At the r2SCAN+rVV10 level, ScNi4In (F-43m) shows a net magnetic moment μ of 0.0 μ_B/atom.
At the DFT (PBEsol) level, Al1 Co1 Th1 (C2/m, no. 12) shows a charge-current spin polarization P$_j$ (majority spin positive) of 0.0 %.
According to r2SCAN meta-GGA, Ti2NiP2 (P63/mmc) has a net magnetic moment μ of 0.0 μ_B/atom.
At the r2SCAN meta-GGA level, As4 La2 Ni3 (C222, no. 21) shows a D$_{calc}$ of 7.45 g/cc, an E$_{coh}$ of 4.67 eV atom⁻¹ and a Fermi-level density of states of 0.46 per eV per atom.